DFT results

RuIrNiAl3 [P4mm]
functional: PET-OMAD-S (machine-learned potential)
softest optical mode frequency at q = 0 (negative if unstable): 106.8 cm⁻¹
average linear thermal expansion coefficient at 300 K: 9.183 ppm/K
thermodynamic Grüneisen parameter γ_th at 300 K: 1.857
Cp (300 K): 134.94 J/(mol K)
S(298.15 K): 152.64 J/(mol K)

chalcopyrite CuGaS2 [I-42d]
functional: PBEsol
softest optical mode frequency at q = 0 (negative if unstable): 84.50 cm⁻¹
average linear thermal expansion coefficient at 300 K: 7.452 ppm/K
thermodynamic Grüneisen parameter γ_th at 300 K: 0.966
Cp (300 K): 90.12 J/(mol K)
S(298.15 K): 117.52 J/(mol K)
lab value: linear thermal expansion coefficient = 7.7 10⁻⁶/K, heat capacity = 89.2 J/(mol K) (single crystal)

ordered MgTe0.5Se0.5 [Cm]
functional: PET-OMAD-S (machine-learned potential)
average linear thermal expansion coefficient at 300 K: 3.431 ppm/K
thermodynamic Grüneisen parameter γ_th at 300 K: 0.304
Cp (300 K): 46.66 J/(mol K)
S(298.15 K): 73.58 J/(mol K)

ordered Sn0.25Si0.75 [P-4m2]
functional: PET-OMAD-S (machine-learned potential)
softest optical mode frequency at q = 0 (negative if unstable): 84.42 cm⁻¹
average linear thermal expansion coefficient at 300 K: 3.249 ppm/K
thermodynamic Grüneisen parameter γ_th at 300 K: 0.452
Cp (300 K): 21.46 J/(mol K)
S(298.15 K): 26.59 J/(mol K)